First-principles data

Within r²SCAN, YAu5 (P-62m) is found to have a spectral width of the indefinite-permittivity range of 0.00 eV and a mean interband ε″ (800–2500 nm) of 31.

orthorhombic BaCaCdSb2 (#36) was studied in r2SCAN+rVV10 and r2SCAN, where its k²_max (thickness-shear mode) equals 3.5 %, its largest thin-film piezoelectric coefficient e31,f equals 0.56 C/m² and its maximum harvesting FOM (e31,f)²/(ε_0ε_r) equals 1.9 GPa.

Within HSE06 with spin-orbit coupling where it matters, averaged at 300 K, orthorhombic AlCNSi (#31) (carriers: holes) is found to have a HSE06 mean hole effective mass mh* of 0.61 m₀.

tetragonal Be2GeP4Si (#82) was studied in r²SCAN, where its u_rms of P along c at 298 K equals 0.072 angstrom and its 298 K rms displacement ⟨u_⊥c²⟩^(1/2) of phosphorus atoms equals 0.072 angstrom.